First-principles data

formula	symmetry	method	result
rock-salt ZrC	Fm-3m	r²SCAN	unit cell volume (8 atoms) 104.7 Å³
Y4ZrSb5	I4/m	r2SCAN+rVV10	unit cell volume (Z = 2) 566.8 Å³